Q: What does r²SCAN give for rhombohedral Ti<sub>4</sub>Co<sub>3</sub>Ni (space group No. 166)?
A: The Ti 3d partial density of states at the Fermi level per eV per Ti atom is 0.72, the Co 3d partial density of states at the Fermi level per eV per Co atom is 0.23 and the Ni 3d partial density of states at the Fermi level per eV per Ni atom is 0.44.

Q: What does r²SCAN give for CaRh5Sb2 (space group Immm)?
A: The Ca 3d partial density of states at the Fermi level per eV per Ca atom is 0.23, the Rh 4d partial density of states at the Fermi level per eV per Rh atom is 0.97, the Sb 5s partial density of states at the Fermi level per eV per Sb atom is 0.062 and the Sb 5p partial density of states at the Fermi level per eV per Sb atom is 0.26.

Q: What does r²SCAN give for orthorhombic Fe<sub>3</sub>Al<sub>2</sub> (space group No. 43)?
A: The Fe 3d partial density of states at the Fermi level per eV per Fe atom is 0.62 and the Al 3p partial density of states at the Fermi level per eV per Al atom is 0.17.

Task: estimate the r²SCAN result for orthorhombic YCoAl<sub>3</sub> (space group No. 62).
Answer: Y 4d partial density of states at the Fermi level per eV per Y atom 0.58, Co 3d partial density of states at the Fermi level per eV per Co atom 0.75 and Al 3p partial density of states at the Fermi level per eV per Al atom 0.25

Q: What does r²SCAN give for orthorhombic LaRhGa<sub>2</sub> (space group No. 63)?
A: The La 5d partial density of states at the Fermi level per eV per La atom is 0.68, the La 4f partial density of states at the Fermi level per eV per La atom is 0.071, the Rh 4d partial density of states at the Fermi level per eV per Rh atom is 0.34, the Ga 4s partial density of states at the Fermi level per eV per Ga atom is 0.062 and the Ga 4p partial density of states at the Fermi level per eV per Ga atom is 0.35.

Task: estimate the r²SCAN result for rhombohedral SrRhGa<sub>2</sub> (space group No. 166).
Answer: Sr 4d partial density of states at the Fermi level per eV per Sr atom 0.55, Rh 4d partial density of states at the Fermi level per eV per Rh atom 0.48, Ga 4s partial density of states at the Fermi level per eV per Ga atom 0.031 and Ga 4p partial density of states at the Fermi level per eV per Ga atom 0.38

Q: What does r²SCAN give for Zr2As2TeS (space group Imm2)?
A: The Zr 4d partial density of states at the Fermi level per eV per Zr atom is 0.11, the As 4s partial density of states at the Fermi level per eV per As atom is 0.001, the As 4p partial density of states at the Fermi level per eV per As atom is 0.063, the Te 5s partial density of states at the Fermi level per eV per Te atom is 0.001, the Te 5p partial density of states at the Fermi level per eV per Te atom is 0.058 and the S 3p partial density of states at the Fermi level per eV per S atom is 0.037.

Q: What does r²SCAN give for rhombohedral W<sub>4</sub>Cr<sub>9</sub> (space group No. 166)?
A: The W 5d partial density of states at the Fermi level per eV per W atom is 0.61 and the Cr 3d partial density of states at the Fermi level per eV per Cr atom is 0.62.